HSE06 hybrid DFT run on ordered CdTe0.25Se0.75 [No. 25], Te-site F finished: transition level above valence band (+1/0) = 1.27 eV, transition level below conduction band (+1/0) = 0.01 eV